Simulation summary

RbAuO(O2) (space group C2/c); r2SCAN; unit cell volume 409.8 Å³; number of formula units Z 4; volume per atom 20.49 Å³
trigonal Pt2NiSi6 (platinum nickel silicide) (space group P-3m1); mBEEF; unit cell volume (Z = 1) 133.1 Å³; volume per atom 14.78 Å³
tetragonal CaMn2N2 (calcium manganese nitride) (space group P42/nmc); r2SCAN; unit cell volume (Z = 2) 139.3 Å³
monoclinic RhSr2Se3F (space group P21/c); r2SCAN; unit cell volume (Z = 8) 1328 Å³; volume per atom 23.72 Å³
LaMnFeGe2 (space group I-4m2); r2SCAN; unit cell volume (Z = 2) 189.2 Å³
TaPd2 (space group I4/mmm); PBEsol; unit cell volume 93.17 Å³; number of atoms in the cell 6; volume per atom 15.53 Å³
trigonal InGaAl2P4 (indium gallium aluminum phosphide) (space group P3m1); PW91; unit cell volume 177.8 Å³; number of formula units Z 1
orthorhombic intermetallic Hf3Ni2Ir (space group Cmmm); r2SCAN; unit cell volume (Z = 2) 196.4 Å³
rhombohedral intermetallic W2MnFe3 (space group R-3m); r2SCAN; unit cell volume (hexagonal axes, 18 atoms) 231.1 Å³
tetragonal intermetallic YPd2Ga2 (space group I4/mmm); r2SCAN; unit cell volume (10 atoms) 186.1 Å³
Rb2CaMgAs2 (space group P-4m2); vdW-DF-cx; unit cell volume 188.1 Å³; number of atoms in the cell 6; volume per atom 31.34 Å³
monoclinic TiTa2VC2 (titanium tantalum vanadium carbide) (space group Pm); optB88-vdW; unit cell volume 77.19 Å³; number of formula units Z 1; volume per atom 12.86 Å³
TbCrSi (space group P-62m); r2SCAN; unit cell volume (9 atoms) 178.0 Å³; volume per atom 19.78 Å³
rhombohedral NaIn3Cl4 (sodium indium chloride) (space group R3m); r2SCAN+rVV10; unit cell volume (hexagonal axes) 657.4 Å³; number of formula units Z 3; volume per atom 27.39 Å³
tetragonal intermetallic VPd2Cu (space group I4/mmm); r2SCAN; unit cell volume (Z = 2) 110.2 Å³; volume per atom 13.77 Å³
orthorhombic Ti3NiC (titanium nickel carbide) (space group Cmcm); r2SCAN; unit cell volume (Z = 4) 263.2 Å³; volume per atom 13.16 Å³
orthorhombic In2PbP2 (indium lead phosphide) (space group Cmcm); PBE; unit cell volume 527.6 Å³; number of atoms in the cell 20; volume per atom 26.38 Å³
tetragonal NaGaS2 (sodium gallium sulfide) (space group I-42d); PET-MAD-S 1.6 (machine-learned potential); unit cell volume 364.3 Å³; number of atoms in the cell 16
Heusler SnTiRu2; MACE-MPA-0 (a learned potential that was trained on PBE), at its own relaxed structure and not DFT's; unit cell volume 244.3 Å³; number of formula units Z 4
monoclinic In4GaAl3N8 (indium gallium aluminum nitride) (space group Cm); PET-OMat-S (machine-learned potential); unit cell volume 427.2 Å³; number of atoms in the cell 32
orthorhombic ScIrS3 (scandium iridium sulfide) (space group Pnma); r2SCAN; unit cell volume (Z = 4) 347.0 Å³; volume per atom 17.35 Å³
monoclinic intermetallic Hg7Tl5 (space group C2/m); r2SCAN+rVV10; unit cell volume 639.1 Å³; number of atoms in the cell 24
orthorhombic intermetallic Mn2FeSn3 (space group Cmmm); r2SCAN+rVV10; unit cell volume 228.2 Å³; number of atoms in the cell 12
tetragonal intermetallic TlBi (space group P4/mmm); PBE+D3; unit cell volume 62.32 Å³; number of atoms in the cell 2; volume per atom 31.16 Å³
monoclinic Y3Ga3V2O12 (yttrium gallium vanadium oxide) (space group C2/c); r2SCAN+U; unit cell volume 1878 Å³; number of atoms in the cell 160
C40 vanadium disilicide (space group P6422); optPBE-vdW; unit cell volume (9 atoms) 116.7 Å³; volume per atom 12.97 Å³
orthorhombic intermetallic Ru5Co3Al8 (space group Pmmm); SevenNet-l3i5 (machine-learned potential); unit cell volume 207.3 Å³; number of atoms in the cell 16
rhombohedral TlBa2IO6 (space group R-3); MS-PBEl; unit cell volume (hexagonal axes) 532.7 Å³; number of atoms in the cell 30
B1 indium nitride; MS2; unit cell volume 100.6 Å³; number of formula units Z 4; volume per atom 12.57 Å³
Cs4RbKAs2 (space group P-6m2); r2SCAN+rVV10; unit cell volume 350.6 Å³; number of atoms in the cell 8
α-cristobalite SiO2 (space group P41212); SevenNet-0 (machine-learned potential); unit cell volume 184.4 Å³; number of formula units Z 4
tetragonal intermetallic Co2AuAl3 (space group P4/mmm); r2SCAN; unit cell volume 77.94 Å³; number of formula units Z 1